PBE+D3(BJ) gives a nanosheet of SnSe2 (bilayer, parallel stacking, Se over Sn) a binding energy per unit area between the two layers of 0.297 J/m^2.
PBE+D3(BJ) gives a nanosheet of GaS (bilayer, parallel stacking, S over Ga) a binding energy per unit area between the two layers of 0.279 J/m^2.
rev-vdW-DF2 predicts that a nanosheet of MoTe2 (bilayer, 180° twist, Te above a hollow site) (remark: doubtful: two programs disagree under rev-vdW-DF2) has a binding energy per unit area between the two layers of 0.282 J/m^2.
rev-vdW-DF2 predicts that a nanosheet of MoSeTe (bilayer, 180° twist, Te on top of Se) has a binding energy per unit area between the two layers of 0.231 J/m^2.
PET-OMAD-S+D3(BJ) (machine-learned potential) gives a nanosheet of MoS2 (bilayer, 180° twist, S on top of Mo) a binding energy per unit area between the two layers of 0.842 J/m^2.
PBE+D3(BJ) predicts that a sheet of ZrS2 (two layers, parallel, S over Zr) has a binding energy per unit area between the two layers of 0.342 J/m^2.
PET-OMat-S+D3(BJ) (machine-learned potential) predicts that a nanosheet of InGaSSe (bilayer, 0° twist, Se at the hollow site) has a binding energy per unit area between the two layers of 0.298 J/m^2.
PBE+D3 predicts that a nanosheet of BiSbTe3 (bilayer, parallel stacking, Te over Sb) has a binding energy per unit area between the two layers of 0.304 J/m^2.
PET-OMat-S+D3(BJ) (machine-learned potential) predicts that a nanosheet of Ga2SeS (bilayer, 180° twist, S above a hollow site) has a binding energy per unit area between the two layers of 0.281 J/m^2.
PBE+D3(BJ) predicts that a nanosheet of InGaTe2 (two monolayers in the same orientation, tellurium above tellurium) has a binding energy per unit area between the two layers of 0.183 J/m^2.
PBE+D3(BJ) gives a nanosheet of WSeTe (bilayer, 180° twist, Te on top of W) a binding energy per unit area between the two layers of 0.600 J/m^2.